DFT results

## HfZr3Sb2P2 in P3m1
HSE12s+SOC results
density of states within about 0.2 eV of the Fermi level: 0.192 states/eV per atom

## Pt-Zn-Cu compound Pt2ZnCu5 in I4/mmm, #139
SOGGA results
density of states within about 0.2 eV of the Fermi level: 0.236 states/eV per atom

## CdZnS2 in P4/mmm, on the lattice of CdZnSe2
N12 results
density of states within about 0.2 eV of the Fermi level: 0.253 states/eV per atom
mean Fermi velocity: 2.467 10⁵ m/s
shear modulus (Hill average): 17.04 GPa
Young's modulus (Hill average): 44.72 GPa
elastic constant C11: 78.98 GPa
elastic constant C12: 4.15 GPa

## Ir-Rh-Al compound IrRh4Al5 in P4/mmm, #123
HSE06 results
density of states within about 0.2 eV of the Fermi level: 0.158 states/eV per atom

## vanadium chromium boride (VCrB2) in Amm2, #38
r²SCAN results
density of states within about 0.2 eV of the Fermi level: 0.522 states/eV per atom
mean Fermi velocity: 3.640 10⁵ m/s

## Co-Cu-Ag-Al compound Co4CuAgAl2 in Cmmm, #65
r²SCAN results
density of states within about 0.2 eV of the Fermi level: 0.393 states/eV per atom
spin polarisation near the Fermi level: -11.28 %
largest spin moment on one atom: 1.634 μB

## Mn-Co-Sn compound Mn2CoSn in F-43m, #216, under uniaxial strain of +2.4% in the [111] direction
revTPSS results
density of states within about 0.2 eV of the Fermi level: 0.991 states/eV per atom
mean Fermi velocity: 2.583 10⁵ m/s
spin polarisation near the Fermi level: -55.29 %
largest spin moment on one atom: 3.440 μB

## LaYInZn in F-43m
r²SCAN results
density of states within about 0.2 eV of the Fermi level: 0.771 states/eV per atom
mean Fermi velocity: 3.197 10⁵ m/s

## As3B2In in Imm2, #44, at the lattice parameters of GaB2As3
PBEsol results
density of states within about 0.2 eV of the Fermi level: 0.051 states/eV per atom

## Ta-W-Mo-Rh compound TaWMoRh in P4mm, #99
SCAN results
density of states within about 0.2 eV of the Fermi level: 0.852 states/eV per atom
mean Fermi velocity: 3.604 10⁵ m/s

## Pd3Co3Ni in Fmm2, on the lattice of Fe3Co3Ni
r²SCAN results
density of states within about 0.2 eV of the Fermi level: 0.798 states/eV per atom
spin polarisation near the Fermi level: -65.02 %
largest spin moment on one atom: 2.107 μB

## ordered EuMg0.5Zn0.5Al3 in C222, #21, biaxial ε∥ = +1.5%, (100) plane
HISS results
remark: doubtful
density of states within about 0.2 eV of the Fermi level: 0.198 states/eV per atom

## BaSr3Zn2 in P4mm, -1% uniaxial strain along [001]
PBEsol+D3(BJ) results
density of states within about 0.2 eV of the Fermi level: 0.805 states/eV per atom
energy relative to the unstrained cell: 0.374 meV/atom
uniaxial stress, positive in tension: -0.339 GPa

## Co-Pb compound Co2Pb3 in P-3m1, #164
PBEsol results
density of states within about 0.2 eV of the Fermi level: 0.858 states/eV per atom
spin polarisation near the Fermi level: 7.76 %
largest spin moment on one atom: 0.159 μB

## ordered In1.5Al0.5AsBi in Fmm2, #42
PBEsol results
density of states within about 0.2 eV of the Fermi level: 0.032 states/eV per atom

## BaCuO6Se in P312, #149, at the lattice parameters of BaCuTeO6
PBEsol+SOC results
density of states within about 0.2 eV of the Fermi level: 0.603 states/eV per atom

## lanthanum tin oxide (LaSnO) in P4/nmm, #129
HSE06 results
density of states within about 0.2 eV of the Fermi level: 0.184 states/eV per atom

## V-Nb compound V2Nb7 in C2/m, #12, under an applied pressure of 2 GPa
SG4 results
density of states within about 0.2 eV of the Fermi level: 1.539 states/eV per atom

## ordered Ti2P0.5As0.5Bi in P2/m, #10
PBEsol results
density of states within about 0.2 eV of the Fermi level: 0.645 states/eV per atom
shear modulus (Hill average): 50.02 GPa
Young's modulus (Hill average): 129.2 GPa
Poisson's ratio (Hill average): 0.291
longitudinal speed of sound in a polycrystal: 4.670 km/s
transverse speed of sound in a polycrystal: 2.535 km/s

## Mo-Ru-Cu compound Mo2RuCu in Cmmm, #65
PBEsol results
density of states within about 0.2 eV of the Fermi level: 0.682 states/eV per atom
mean Fermi velocity: 4.686 10⁵ m/s
shear modulus (Hill average): 112.0 GPa
Young's modulus (Hill average): 294.9 GPa
Drude plasma energy (mean over directions): 6.242 eV
resistivity times mean free path, ρλ (mean over directions): 7.614 10⁻¹⁶ Ω m²

## Co-Ni-Ag-Al compound CoNi2AgAl4 in P4/mmm, #123
rev-vdW-DF2 results
density of states within about 0.2 eV of the Fermi level: 0.528 states/eV per atom

## potassium titanium nitride (K2TiN2) in P-3m1, #164
r²SCAN results
density of states within about 0.2 eV of the Fermi level: 0.456 states/eV per atom

## zirconium monosulfide (ZrS) in P-62m, #189
BLYP results
density of states within about 0.2 eV of the Fermi level: 0.369 states/eV per atom

## barium germanide (Ba3Ge4) in Immm, #71
SCAN+rVV10 results
density of states within about 0.2 eV of the Fermi level: 0.511 states/eV per atom

## rutile iridium(IV) oxide, [110], [001] shear strain component = +2.25%
r²SCAN results
density of states within about 0.2 eV of the Fermi level: 0.473 states/eV per atom
energy relative to the unstrained cell: 1.959 meV/atom
shear stress: 2.625 GPa

## SSb2Sc3(11-20) in P-3m1, #164, 7.8 Å thin film
HSEsol+SOC results
density of states within about 0.2 eV of the Fermi level: 0.340 states/eV per atom

## Hg-Pd-Ga-Al compound Hg3PdGa2Al3 in P-62m, #189
HSE06 results
remark: doubtful
density of states within about 0.2 eV of the Fermi level: 0.354 states/eV per atom

## Nb-Ni compound NbNi2 in P6/mmm, #191, under an applied pressure of 12 GPa
PBEsol results
density of states within about 0.2 eV of the Fermi level: 1.316 states/eV per atom
mean Fermi velocity: 3.257 10⁵ m/s

## YTiGe in P4/nmm
PBEsol results
density of states within about 0.2 eV of the Fermi level: 1.071 states/eV per atom
shear modulus (Hill average): 50.98 GPa
Young's modulus (Hill average): 129.5 GPa
elastic constant C11: 144.4 GPa
elastic constant C12: 85.95 GPa
elastic constant C13: 55.02 GPa

## yttrium lanthanum silicide (YLaSi2) in Pmc2_1, #26, at the lattice parameters of CaLaSi2
SOGGA results
density of states within about 0.2 eV of the Fermi level: 0.669 states/eV per atom

## NbRu3Co2 in P-6m2
PBEsol results
density of states within about 0.2 eV of the Fermi level: 1.159 states/eV per atom
spin polarisation near the Fermi level: 9.14 %
shear modulus (Hill average): 81.74 GPa
Young's modulus (Hill average): 222.6 GPa
elastic constant C11: 374.9 GPa
elastic constant C12: 246.3 GPa

## Ni2Sn3 in P-3m1, on the lattice of Ni2In3
LDA results
density of states within about 0.2 eV of the Fermi level: 0.505 states/eV per atom